Calculations on Sc2Ni3 [Immm] with r²SCAN yield a unit cell volume (10 atoms) of 148.9 Å³.

With r²SCAN, we obtain for MgHf2Pd9 [P4/mmm] a conventional cell volume (12 atoms) of 187.4 Å³.

With r²SCAN, we obtain for MoFeAl [I4mm] a volume of the unit cell of 80.82 Å³ and a number of formula units Z of 2.

Calculations on Ti2Au [I4/mmm] with PBEsol yield a unit cell volume (6 atoms) of 99.46 Å³.

Calculations on AuAgTe4 [P2/c] with PET-OMAD-S+D3(BJ) (machine-learned potential) (remark: doubtful: it relaxed to a cell whose proportions differ from the given one's by over 8%) yield a unit cell volume (Z = 2) of 292.2 Å³ and a volume per atom of 24.35 Å³.

Calculations on Mg4IrPdGe2 [P-6m2] with r2SCAN-L yield a unit cell volume (Z = 1) of 140.3 Å³ and a volume per atom of 17.54 Å³.

With PBEsol, we obtain for AgBaF3 [Pm-3m] a conventional cell volume of 89.90 Å³ and a number of atoms in the cell of 5.

With r2SCAN-L, we obtain for ScNb3Zr2 [P-62m] a cell volume V of 124.2 Å³, a number of formula units Z of 1 and a volume per atom of 20.70 Å³.

Calculations on V2ZnAl [P4/mmm] with CHGNet 0.3.0 (machine-learned potential) yield a cell volume of 56.29 Å³ and a number of atoms in the cell of 4.

With r2SCAN+SOC, we obtain for Ta4Nb2C3 [P31m] a cell volume of 125.0 Å³ and a number of atoms in the cell of 9.

Calculations on Mo5B6 [Cmmm] with r²SCAN yield a conventional cell volume (Z = 2) of 216.7 Å³.

Calculations on Mg4SSe2Te [Ama2] with LDA yield a unit cell volume (32 atoms) of 849.7 Å³.

Calculations on BaSn [Cmcm] with r²SCAN yield a unit cell volume of 319.6 Å³, a number of formula units Z of 4 and a volume per atom of 39.95 Å³.

With r2SCAN+rVV10, we obtain for Sn3CdS4 [P-43m] a volume of the unit cell (8 atoms) of 250.9 Å³.

Calculations on AcHClI [R3m] with PET-MAD-S 1.6+D3(BJ) (machine-learned potential) yield a unit cell volume (hexagonal axes) of 325.5 Å³, a number of formula units Z of 3 and a volume per atom of 27.13 Å³.

Calculations on Au3Cu [Pmmn] with MACE-MPA-0 (machine-learned potential) yield a unit cell volume (8 atoms) of 134.2 Å³ and a volume per atom of 16.77 Å³.

With SevenNet-l3i5 (machine-learned potential), we obtain for AuCoO2 [R-3m] a volume of the unit cell (hexagonal axes) of 144.3 Å³ and a number of atoms in the cell of 12.

With PBEsol, we obtain for NaBiTi2O6 [P4mm] a unit cell volume (Z = 1) of 122.8 Å³ and a volume per atom of 12.28 Å³.

With r²SCAN, we obtain for Pd3S [Cmcm] a unit cell volume of 252.5 Å³ and a number of atoms in the cell of 16.

With r²SCAN, we obtain for Rh6CuAl5 [Cmmm] a unit cell volume (Z = 2) of 314.2 Å³.

Calculations on VNbC2 [R-3m] with PBEsol yield a unit cell volume (hexagonal axes) of 237.7 Å³, a number of formula units Z of 6 and a volume per atom of 9.904 Å³.

With MS-PBEl, we obtain for NbCu2 [Immm] a conventional cell volume (Z = 2) of 81.93 Å³.

With r²SCAN, we obtain for PbSiC2 [Pna21] a volume of the unit cell of 220.2 Å³ and a number of formula units Z of 4.

With PBE, we obtain for NbRh5 [R-3m] a unit cell volume (hexagonal axes, Z = 6) of 523.4 Å³.

Calculations on Nb2InB2 [Cmmm] with PBEsol yield a volume of the conventional unit cell (Z = 2) of 134.9 Å³ and a volume per atom of 13.49 Å³.

Calculations on Mg3CdSn2O6 [P4mm] with r2SCAN+rVV10 yield a unit cell volume of 192.6 Å³ and a number of atoms in the cell of 12.

With PET-OMat-S+D3(BJ) (machine-learned potential), we obtain for BiSbTe3 [R3m] a cell volume (hexagonal axes, 15 atoms) of 493.5 Å³ and a volume per atom of 32.90 Å³.

With r2SCAN+rVV10, we obtain for K3PrTm2Se6 [C2/m] a cell volume of 690.2 Å³ and a number of formula units Z of 2.

Calculations on In5As4Sb [I-4] with r²SCAN yield a cell volume (20 atoms) of 594.8 Å³.

Calculations on Zr2PtCo3Si4 [P-4m2] with PET-OMat-S (machine-learned potential) yield a unit cell volume (10 atoms) of 141.7 Å³.

With PET-OMAD-S+D3(BJ) (machine-learned potential), we obtain for Zn2GaPN4 [Pmn21] a unit cell volume (16 atoms) of 166.4 Å³.

With PBEsol, we obtain for rock-salt CaS [Fm-3m] a unit-cell volume of 179.3 Å³, a number of formula units Z of 4 and a volume per atom of 22.41 Å³.